DFT results

Within PBEsol, a (100)-oriented film of TiNb₂Ga₂ (≈14-Å-thick layer with the outermost Ga substituted by Al, indices in the ordered crystal's lattice basis) is found to have a workfunction of 4.04 eV. Within r2SCAN, the (010) surface plane of Mo₂Si₃Ge [Amm2, no. 38] (6.8-Å-thick slab) is found to have a workfunction of 4.22 eV. Within PBEsol, the (110) surface plane of AuAg [Pmma, no. 51] (12.2-Å-thick slab) is found to have a workfunction of 4.76 eV. Within r2SCAN, the (110) surface plane of Sr₃Nb₄O₁₂ [Im3̄, no. 204] (top layer a half-occupied layer of O, then 2 O and Sr₂Nb₂O₂) is found to have a workfunction of 3.99 eV. The (013) surface plane of Ta₃Mo₅ [Immm, no. 71] (top layer a half-occupied layer of Ta, then Ta and Mo) was studied in r2SCAN, where its workfunction equals 3.83 eV. The (110) surface plane of Zr₂Si [I4/mcm, no. 140] (top layer Zr, then 2 Si) was studied in r2SCAN, where its workfunction equals 2.97 eV. Within r2SCAN, the (201) surface plane of LuHf₃C₄ [Cmmm, no. 65] is found to have a workfunction of 4.36 eV. The (101̄) surface plane of Th₃OsTe₂ [C2/m, no. 12] was studied in r2SCAN, where its workfunction equals 3.29 eV. The (011) surface plane of Y₃Ga₉Al₂ [Immm, no. 71] (top layer Ga, then Ga and Y) was studied in r2SCAN, where its workfunction equals 4.23 eV. Within r2SCAN, the (110) surface plane of Nb₂MoZn [P4/mmm, no. 123] (11.5-Å-thick slab) is found to have a workfunction of 4.70 eV. The (201) surface of pyrite-type SiAs2 [Pa-3] (ending in As over As and 2 Si) was studied in r2SCAN, where its workfunction equals 4.77 eV. Within r2SCAN+D3, the (110) surface of NbCo2 [I4/mmm] is found to have a workfunction of 4.48 eV. The (100) surface of Fe9Co7 [Pm-3m] (ending in 4 Co over 4 Fe) was studied in r2SCAN, where its workfunction equals 4.02 eV. Within r2SCAN, the (112̄0) surface plane of Ti₆Ta₂Mo [P3̄, no. 147] (15.7-Å-thick slab) is found to have a workfunction of 3.49 eV. Within r2SCAN, the (100) surface plane of V₄MoFe [P4/mmm, no. 123] (top layer V₂Fe, then V₂Mo) is found to have a workfunction of 3.51 eV. The (0001) surface plane of Ca₃Ni₇B₂ [R3̄m, no. 166] (top layer Ni, then Ca) was studied in r2SCAN, where its workfunction equals 3.07 eV. Within r2SCAN, the (101) surface of L10 MnPd [P4/mmm] (ending in MnPd over MnPd) is found to have a workfunction of 4.67 eV. The (130) surface plane of Co₂Ir [Cmcm, no. 63] was studied in r2SCAN+rVV10, where its workfunction equals 4.99 eV. The (131) surface plane of LaCoNi₄ [Cmmm, no. 65] was studied in r2SCAN, where its workfunction equals 3.66 eV. Within r2SCAN, the (101) surface plane of Pd₅ZnSe [P4/mmm, no. 123] (top layer Pd, then Pd and Pd) is found to have a workfunction of 4.45 eV. The (112̄0) surface plane of ThMnCo₄ [P6̄m2, no. 187] was studied in r2SCAN, where its workfunction equals 3.87 eV. Within r2SCAN, the (0001) surface plane of NiAs-type TiSb (top layer a half-occupied layer of Ti, then Sb) is found to have a workfunction of 3.13 eV. The (110) surface plane of α-MoB was studied in r2SCAN, where its workfunction equals 4.73 eV. The (111) surface plane of Co₂ZrAl [Fm3̄m, no. 225] (top layer a half-occupied layer of Co, then Zr) was studied in r2SCAN, where its workfunction equals 3.50 eV.